Simulation summary

Within r2SCAN, monoclinic nickel copper silicide (Ni4Cu2Si7) in No. 12 is found to have an energy above hull of 16 meV/atom, a cohesive energy of 4.86 eV/atom, a states at Fermi level of 0.16 per eV per atom, an unenhanced Sommerfeld coefficient of 5.1 mJ/(mol K²) and a density of 5.47 g/cm³.

The (001) facet of tetragonal gadolinium cobalt aluminum germanide (Gd2CoAl4Ge2) in No. 139 (9.7 Å thick film) was studied in PBEsol+DMFT, where its electronic heat capacity coefficient γ equals 14.616 mJ/(mol K²).